Calculated properties

Task: estimate the hybrid DFT (HSE06) result for WCo3Si4 (R3) (remark: without LO-TO splitting).
Answer: highest optical phonon frequency at Γ 478 cm⁻¹